Simulation summary

type-I clathrate silicon(110) surface, outermost layer a half layer of Si, subsurface Si and 2 Si by r²SCAN -> directionally averaged tensile surface stress 0.4 N/m
La3MgBi5 [P63/mcm], (10-11) surface, ending in half a plane of LaBi over Bi by r²SCAN+rVV10 -> directionally averaged tensile surface stress 0.7 N/m
Mg8Ga(100) surface [I4/mmm, tetragonal], outermost layer a half layer of Mg2Ga, subsurface 2 Mg by r²SCAN -> directionally averaged tensile surface stress 0.7 N/m
Ti3VC4 [Cmmm], (201) surface, ending in Ti3VC4 over Ti3VC4 by r²SCAN -> directionally averaged tensile surface stress 3.6 N/m
Ca3Ag4In2(20-1) surface [C2/m, monoclinic], outermost layer CaAg, subsurface Ag by r²SCAN -> directionally averaged tensile surface stress 0.2 N/m
C14 SrMg2(0001) surface, outermost layer a half layer of Mg, subsurface Sr by r²SCAN -> directionally averaged tensile surface stress 0.6 N/m
Sc2Ni(111) surface [Fd-3m, cubic], outermost layer a half layer of Sc, subsurface 3 Sc by r²SCAN -> directionally averaged tensile surface stress 1.4 N/m
Sr2AgAuO4(201) surface [C2/m, monoclinic], outermost layer O, subsurface Sr2AgAuO2 by r²SCAN -> directionally averaged tensile surface stress 0.6 N/m